First-principles data

K3Ti2TaO8 (potassium titanium tantalum oxide) (P-3m1) by r²SCAN shifted to the HSE06 gap → refractive index at 589 nm (across c) 1.87, refractive index at 589 nm (along c) 1.99
CaAsSe3 (P1) by r²SCAN+rVV10 shifted to the HSE06 gap → refractive index at 589 nm (at 43° from a) 3.15, refractive index at 589 nm (at 14° from c) 3.53, refractive index at 589 nm (at 41° from b) 4.14